Computed values

MgAg2Sn in Fm-3m
functional: r²SCAN
energy of formation: 0.0 eV/atom

Mo4TiSTe9 in Cm
functional: HSE06
remark: doubtful: it includes the strain energy of another functional's geometry
energy of formation: -0.4 eV/atom

YV6Sn6 in P6/mmm
functional: r2SCAN+rVV10
energy of formation: -0.3 eV/atom

La3Pt4Cu2 in C2/m
functional: r²SCAN
energy of formation: -0.9 eV/atom

Mg2RuIrP2 in Ibam
functional: r²SCAN
energy of formation: -0.6 eV/atom

Sc3ZrN4 in I4/mmm
functional: r²SCAN
energy of formation: -2.2 eV/atom

kappa-Hf9Mo4Fe
functional: r²SCAN
energy of formation: -0.1 eV/atom

kambaldaite (NaNi4(CO3)3(OH)3·3H2O)
functional: r2SCAN+U
energy of formation: -1.4 eV/atom

ReWCr10 in C2/m
functional: optB88-vdW
remark: doubtful: it includes the strain energy of another functional's geometry
energy of formation: 0.1 eV/atom

Ga5As4Bi in Imm2
functional: PBEsol
energy of formation: -0.2 eV/atom

La2Mg4RhPt in Amm2
functional: r²SCAN
energy of formation: -0.6 eV/atom

AuSe in C2/m
functional: PBEsol
energy of formation: -0.1 eV/atom
measured: formation enthalpy -9.008 kJ/mol